First-principles data

amorphous Ti86Ta14 oxide
functional: r²SCAN with HSE06's shift
remark: a learned potential made the glass
calculated band gap energy by the Tauc method: 4.071 eV
n at 633 nm: 2.389

UHgTlBr₆ in P-31c, No. 163
functional: r²SCAN+U
U–Br nearest-neighbor distance: 2.71 Å
Tl–Br nearest-neighbor distance: 3.34 Å
Hg–Br nearest-neighbor distance: 3.52 Å

Bi₂InRb₂Cs in Ibam, No. 72
functional: r²SCAN+rVV10
Rb quadrupolar coupling magnitude: 16.1 MHz
highest zero-field quadrupole resonance frequency of the Rb nuclei: 8.37 MHz
principal component of the electric field gradient at the indium site: -0.72 ×10²¹ V/m²
(Vxx − Vyy)/Vzz at the In site: 0.04
In quadrupolar coupling magnitude: 13.5 MHz
highest zero-field quadrupole resonance frequency of the In nuclei: 2.25 MHz

Sc2PdAu in P4/mmm
functional: r2SCAN
principal component of the electric field gradient at the scandium site: 0.02 ×10²¹ V/m²

TiGdBa₃S₆ in R-3c, No. 167
functional: r²SCAN+rVV10
in-plane (ab) electron effective mass: 3.7 m₀
electron effective mass me* along the c direction: 1.7 m₀

LaGdTl6 in P4/mmm
functional: r2SCAN
ρλ product along the least favorable axis: 17.2 ×10⁻¹⁶ Ω m²

SnZn₆Ca₂ in P-3m1, No. 164
functional: r2SCAN
density of states at the Fermi energy: 0.32 per eV per atom

I-4 Ti3Ge(110) on F-43m CdTe(110)
functional: r²SCAN+rVV10
shortest nearest-neighbour distance across the interface: 2.74 Å
interfacial dipole: -0.52 eV